DFT results

## MgTe in F-43m, (100) surface
r²SCAN+rVV10 results
surface energy γ: 0.64 J/m2

## Pt₃CuAl₈ in C2/m, Pb_Pt (site 2 of 2), 1 in 9
PBEsol results
cell parameter a: 7.226 Å
lattice parameter b: 4.175 Å
c: 13.90 Å
doped-site bond distance d_avg, averaged over the 8 nearest neighbours: 2.817 Å
volumetric strain based on volume per atom: 2.612 %

## La2O2(SeO4) in C2/c, at 600 K
r2SCAN results
lattice thermal conductivity (κ_l) along [100]: 1.5 W/m-K
κ_L,b: 2.2 W/m-K
κ_ph ∥ c: 2.4 W/m-K

## Co₂Ta₉S₆ in P6̄2m, single palladium impurity atom
r2SCAN results
remark: it replaces S; with a chemical potential of -2.12 eV for the replaced atom
solution energy E_sol (elemental solute reference): 0.19 eV

## Pt3Bi2Se2 in I213
r2SCAN results
formation energy: -0.34 eV/atom

## La₂RuAl₃ in R3̄m
r2SCAN results
imaginary part of the interband dielectric function at 3 eV: 18
imaginary part of the interband dielectric function at 5 eV: 8.1

## SrIn2NpBr8 in P2/m
r²SCAN+rVV10 results
electron effective mass m*: 30.00 m₀

## Y₂Ni₂Te in P6̄m2, (112̄0) surface, 8.0 Å film
HSE03 results
electronic density of states near the Fermi level (within about 0.2 eV): 0.486 states/eV per atom